DFT results

DFT (r2SCAN) run on Zn2VSe2S2 in C2, m/n superlattice, m = 1, n = 1 finished: mean density of states in a window of roughly ±0.4 eV centred on EF = 0.249 states/eV per atom, spin polarization near EF = 99.66 %, maximum site-projected spin moment = 1.174 Bohr magnetons
DFT (r2SCAN) run on V6AuAl in Pm-3 finished: intraband plasma frequency = 2.10 eV, √⟨v_F²⟩ = 1.39 ×10⁵ m/s, ρλ = 17.0 ×10⁻¹⁶ Ω m²
r²SCAN+rVV10 run on C16H12NiO12 in P-1 finished: separation of the two highest valence bands in the VBM spin channel = 0.04 eV, absolute VBM↑–VBM↓ separation = 0.04 eV
DFT (r2SCAN) run on pyrite-type iridium oxide, at 20 GPa finished: mean density of states in a window of roughly ±0.4 eV centred on EF = 0.593 states/eV per atom
r²SCAN+rVV10 run on K2La2SnS6 in C2/m finished: theoretical minimum direct energy gap = 1.96 eV, theoretical Eg^SOC = 1.79 eV
r²SCAN + spin-orbit coupling run on Cu2CdSiTe2Se2 in Fmm2, hole carriers (remark: The undoped crystal's own electrons and holes change the coefficient by 10 μV/K or more up to 10¹⁸ per cm³ at 600 K and up to 10¹⁹ at 900 K, and the second set's often at heavier doping and lower temperature too. Those values, of which some even have their sign reversed, hang on the gap, and on giving electrons and holes the same relaxation time. r2SCAN usually makes a gap too narrow. HSE06 gives these bands a gap of 1.08 eV) finished: S (900 K, doping 1e+18 cm⁻³) = -103 μV/K, S (900 K, doping 1e+19 cm⁻³) = 391 μV/K, S (900 K, doping 1e+20 cm⁻³) = 308 μV/K, S (900 K, doping 1e+21 cm⁻³) = 154 μV/K
HSE06@PBE run on low cristobalite (silica) finished: theoretical band gap = 7.4 eV [lab value: SiO2 (phase not stated): band gap 9.0 eV (indirect)]
HSE06+D3(BJ) run on NbMoSe4 in R3m, Nb_i^{×}, 24-atom host supercell finished: mean density of states in a window of roughly ±0.4 eV centred on EF = 0.287 states/eV per atom
DFT (r2SCAN) run on TaRuGe in Ima2 finished: (ρλ)_max (worst transport axis) = 52.9 ×10⁻¹⁶ Ω m²
DFT (r2SCAN) run on TaNiRhIr in Pmmm finished: Ta magnetic moment = -0.07 Bohr magnetons, Ni magnetic moment = 0.48 Bohr magnetons, Rh magnetic moment = 0.22 Bohr magnetons, Ir magnetic moment = 0.16 Bohr magnetons
DFT (r2SCAN) run on Sr2MgAg4Zn3 in P-4m2 (remark: metallic, and in good metals electrons carry most of the heat) finished: Pugh's ductility index (B/G) = 3.67, compressional wave velocity = 3.44 km/s, transverse sound velocity = 1.54 km/s, vm = 1.73 km/s, Debye temperature = 183 K, κ_min = 0.46 W/(m·K)
RPA@r²SCAN run on VRu in Cmmm (remark: doubtful: it includes the strain energy of another functional's geometry) finished: E_f = -0.3 eV atom⁻¹
DFT (r2SCAN) run on amorphous Ti-Ca-W (24 at.% Ca and 6 at.% W, balance Ti) (remark: a learned potential made the glass; the alloy has partly unmixed) finished: isochoric specific heat capacity from harmonic phonons at 100 K = 0.294 J/(g K), isochoric specific heat capacity from harmonic phonons at 150 K = 0.369 J/(g K), isochoric specific heat capacity from harmonic phonons at 200 K = 0.405 J/(g K), isochoric specific heat capacity from harmonic phonons at 250 K = 0.423 J/(g K), isochoric specific heat capacity from harmonic phonons at 300 K = 0.434 J/(g K), isochoric specific heat capacity from harmonic phonons at 400 K = 0.445 J/(g K)
DFT (r2SCAN) run on Zn2GaSiAs4 in I-42m finished: intraband plasma frequency = 3.30 eV, √⟨v_F²⟩ = 5.06 ×10⁵ m/s, ρλ = 24.1 ×10⁻¹⁶ Ω m², ωp,min = 2.76 eV, maximum plasma frequency = 3.54 eV, product of resistivity and electron mean free path along the most favourable axis = 21.4 ×10⁻¹⁶ Ω m²
SevenNet-l3i5 (machine-learned potential) run on Ta2Nb2Pt in Cm, uniaxial strain ε = +3.6% along [010] finished: V/N = 18 Å³ per atom
DFT (r2SCAN) run on Y4ZrN5 in I4/mmm finished: V/N = 14 Å³ per atom